| crystal | space group | theory | result |
|---|---|---|---|
| ScLi3As2 | P-3m1 | HSE06 | unit cell volume (6 atoms) 95.13 Å³ |
| GaPtPdTi | F-43m | LDA | unit cell volume 232.2 Å³; number of formula units Z 4 |
| C13H18ClNO | P-1 | r2SCAN+rVV10 | unit cell volume 591.6 Å³; number of atoms in the cell 68 |
| Zn3Au2Ni | P4/mmm | PBEsol | unit cell volume (Z = 1) 84.20 Å³; volume per atom 14.03 Å³ |
| In2Ag2Se3S | Pc | MACE-MPA-0 (machine-learned potential) | unit cell volume 452.3 Å³; number of formula units Z 2 |
| Au2PtY | P4/mmm | TM | unit cell volume 74.32 Å³; number of formula units Z 1 |
| Al4CoLa | Pmma | PBEsol | unit cell volume 212.4 Å³; number of formula units Z 2 |
| Y6PO12 | R-3 | r2SCAN | unit cell volume (hexagonal axes, 57 atoms) 733.1 Å³ |
| TiSrO3 | Imma | PBEsol | unit cell volume (20 atoms) 236.6 Å³; volume per atom 11.83 Å³ |
| cubic CsPbCl3 | Pm-3m | LDA | unit cell volume 166.6 Å³; number of formula units Z 1; volume per atom 33.32 Å³ |
| BiCu2LiS4 | I-42m | HSE12 | unit cell volume (16 atoms) 335.8 Å³; volume per atom 20.99 Å³ |
| Tl-2201 (CuBa2Tl2O6) | I4/mmm | PBE | unit cell volume 364.0 Å³; number of atoms in the cell 22 |
| Pb2AgLiBr6 | R3 | MACE-MPA-0 (machine-learned potential) | unit cell volume (hexagonal axes) 958.0 Å³; number of atoms in the cell 30 |
| PtIrFe6Ti8 | I4/mmm | PET-OMat-S (machine-learned potential) | unit cell volume (32 atoms) 433.6 Å³ |
| monoclinic SiAs | C2/m | rVV10 | unit cell volume (Z = 12) 559.7 Å³ |
| MgCd2ZnSe4 | P-42m | HSE06 | unit cell volume 214.0 Å³; number of atoms in the cell 8; volume per atom 26.76 Å³ |
| VAlSr2O6 | Fm-3m | r2SCAN | unit cell volume (40 atoms) 437.2 Å³; volume per atom 10.93 Å³ |
| Li8SiGeO8 | Amm2 | LAK | unit cell volume 337.7 Å³; number of formula units Z 2; volume per atom 9.380 Å³ |
| Re2NiO8 | P-3m1 | r2SCAN+rVV10 | unit cell volume (11 atoms) 164.9 Å³; volume per atom 14.99 Å³ |
| PtTaS4 | P2/m | PBE+D3(BJ) | unit cell volume (6 atoms) 114.6 Å³ |
| InZnLa | P6_3/mmc | r2SCAN | unit cell volume (6 atoms) 156.2 Å³; volume per atom 26.04 Å³ |
| SnCeSr2O6 | P4/mmm | r2SCAN | unit cell volume 152.0 Å³; number of atoms in the cell 10 |
| AuRb2CsGe4 | Pmmn | r2SCAN+rVV10 | unit cell volume 529.0 Å³; number of formula units Z 2; volume per atom 33.06 Å³ |
| GdB3O6 | C2/c | r2SCAN | unit cell volume (40 atoms) 392.0 Å³ |